Computed values

compound & symmetry & functional & result \\
\hline
tetragonal NbZrC2 & P4/mmm, No. 123 & GGA-PBEsol & volume of the conventional unit cell (Z = 1) 47.01 Å³ \\
trigonal Zr2TiC3 & P-3m1, No. 164 & r²SCAN & volume of the conventional unit cell (6 atoms) 72.66 Å³ \\
monoclinic Li2Ga2TeS3 & C2, No. 5 & r2SCAN+rVV10 & volume of the unit cell (16 atoms) 349.4 Å³; volume per atom 21.84 Å³ \\
orthorhombic YRe2SiC & Cmcm, No. 63 & r²SCAN & unit cell volume (Z = 4) 310.9 Å³; volume per atom 15.54 Å³ \\
trigonal Li6Zn2P & P-3m1, No. 164 & r²SCAN & cell volume V 125.5 Å³; number of formula units Z 1; volume per atom 13.94 Å³ \\
monoclinic Ir3Cu7 & Cm, No. 8 & SevenNet-l3i5 (machine-learned potential) & volume of the unit cell 260.1 Å³; number of atoms in the cell 20 \\
InAl3Sb4 & P3m1 & r2SCAN+rVV10 & volume of the unit cell 243.8 Å³; number of formula units Z 1 \\
tetragonal MgRu2B2 & P4/mbm, No. 127 & HSE03 & unit cell volume (Z = 2) 104.7 Å³ \\